When Ti4PtN2 in Cmcm is calculated with DFT (r2SCAN), the C_abs/V of a small sphere in water (400–700 nm) is 16 μm²/μm³ and the C_abs/V of a small sphere in water (700–1350 nm) is 4.5 μm²/μm³.

When orthorhombic Al5Ag7Ba in Imm2 is calculated with DFT (r2SCAN), the product of resistivity and electron mean free path along the least favourable axis is 25.6 ×10⁻¹⁶ Ω m².